compound  space group  theory  result
AuRh2Ca5  I4/mcm  r²SCAN  ε″ (interband, 0.5 eV) 63; ε″ (interband, 0.75 eV) 45; ε″ (interband, 1 eV) 31; ε″ (interband, 1.25 eV) 20; ε″ (interband, 1.5 eV) 19; ε″ (interband, 2 eV) 14
InGa6Sn2  C2/m  r²SCAN  ε″ (interband, 3 eV) 11; ε″ (interband, 5 eV) 2.8